DFT results

## tetragonal intermetallic TiFeIr4Zn2 (P4/mmm)
DFT-r2SCAN results
unscreened plasma energy of the conduction electrons: 3.63 eV
lowest plasmon energy: 20.54 eV
solar absorptivity of the opaque material: 45 %
visible transmittance T_vis at a film thickness of 10 nm: 13 %
width of the hyperbolic region: 0.00 eV
average interband dielectric loss factor ε″ over the 800–2500 nm band: 20

## HfPdZn4 (P6/mmm)
DFT-r2SCAN results
unscreened plasma energy of the conduction electrons: 4.79 eV
minimum principal-axis bare plasma energy ħω_p,min: 4.49 eV
lowest plasmon energy: 14.38 eV
−ε_1/ε_2 at 633 nm: 0.10
solar absorptivity of the opaque material: 41 %
visible transmittance T_vis at a film thickness of 10 nm: 30 %

## monoclinic AgTe (silver telluride) (C2/m)
r2SCAN+rVV10 results
unscreened plasma energy of the conduction electrons: 3.98 eV
minimum principal-axis bare plasma energy ħω_p,min: 3.30 eV
lowest plasmon energy: 11.89 eV
solar absorptivity of the opaque material: 58 %
visible transmittance T_vis at a film thickness of 10 nm: 44 %
width of the hyperbolic region: 0.00 eV

## orthorhombic intermetallic CaPd2Bi3 (Pmc21)
r2SCAN+rVV10 results
unscreened plasma energy of the conduction electrons: 3.00 eV
minimum principal-axis bare plasma energy ħω_p,min: 2.49 eV
lowest plasmon energy: 12.24 eV
−ε_1/ε_2 at 633 nm: 0.32
solar absorptivity of the opaque material: 38 %
visible transmittance T_vis at a film thickness of 10 nm: 24 %

## cubic V6PdAs (vanadium palladium arsenide) (Pm-3)
DFT-r2SCAN results
unscreened plasma energy of the conduction electrons: 2.88 eV
lowest plasmon energy: 18.36 eV
−ε_1/ε_2 at 633 nm: 0.36
solar absorptivity of the opaque material: 33 %
visible transmittance T_vis at a film thickness of 10 nm: 15 %
average interband dielectric loss factor ε″ over the 800–2500 nm band: 64

## tetragonal Pd2PtSb (palladium platinum antimonide) (P4/mmm)
DFT-r2SCAN results
unscreened plasma energy of the conduction electrons: 4.79 eV
minimum principal-axis bare plasma energy ħω_p,min: 3.95 eV
lowest plasmon energy: 13.83 eV
solar absorptivity of the opaque material: 42 %
visible transmittance T_vis at a film thickness of 10 nm: 13 %
width of the hyperbolic region: 0.00 eV

## tetragonal intermetallic ScZrIn6 (P4/mmm)
DFT-r2SCAN results
unscreened plasma energy of the conduction electrons: 5.36 eV
minimum principal-axis bare plasma energy ħω_p,min: 5.30 eV
lowest plasmon energy: 12.53 eV
−ε_1/ε_2 at 633 nm: 0.17
solar absorptivity of the opaque material: 34 %
visible transmittance T_vis at a film thickness of 10 nm: 17 %

## rhombohedral intermetallic Ta2V3Ru (R-3m)
DFT-r2SCAN results
unscreened plasma energy of the conduction electrons: 3.98 eV
minimum principal-axis bare plasma energy ħω_p,min: 3.79 eV
lowest plasmon energy: 20.81 eV
solar absorptivity of the opaque material: 39 %
visible transmittance T_vis at a film thickness of 10 nm: 10 %
width of the hyperbolic region: 0.00 eV

## tetragonal intermetallic Fe3Rh4In (P4/mmm)
DFT-r2SCAN results
unscreened plasma energy of the conduction electrons: 4.39 eV
solar absorptivity of the opaque material: 42 %
visible transmittance T_vis at a film thickness of 10 nm: 16 %
width of the hyperbolic region: 0.00 eV
average interband dielectric loss factor ε″ over the 800–2500 nm band: 26

## hexagonal intermetallic ZrPt2Zn3 (P6/mmm)
DFT-r2SCAN results
unscreened plasma energy of the conduction electrons: 4.96 eV
minimum principal-axis bare plasma energy ħω_p,min: 3.43 eV
lowest plasmon energy: 8.00 eV
−ε_1/ε_2 at 633 nm: 0.23
solar absorptivity of the opaque material: 40 %
visible transmittance T_vis at a film thickness of 10 nm: 28 %

## trigonal intermetallic Mg2Pt3Zn (P-3m1)
DFT-r2SCAN results
unscreened plasma energy of the conduction electrons: 6.99 eV
minimum principal-axis bare plasma energy ħω_p,min: 6.90 eV
lowest plasmon energy: 16.77 eV
−ε_1/ε_2 at 633 nm: 0.70
solar absorptivity of the opaque material: 29 %
visible transmittance T_vis at a film thickness of 10 nm: 32 %

## La2Rh3CuP4 (P-4m2)
DFT-r2SCAN results
unscreened plasma energy of the conduction electrons: 4.02 eV
minimum principal-axis bare plasma energy ħω_p,min: 2.17 eV
lowest plasmon energy: 16.53 eV
−ε_1/ε_2 at 633 nm: 0.04
solar absorptivity of the opaque material: 47 %
visible transmittance T_vis at a film thickness of 10 nm: 43 %